Calculated properties

Task: estimate the strained cells' levels (r²SCAN, without spin-orbit coupling) result for hexagonal ZnMg₂BN₃ (space group P6₃/mmc).
Answer: holes' deformation potential 2.5 eV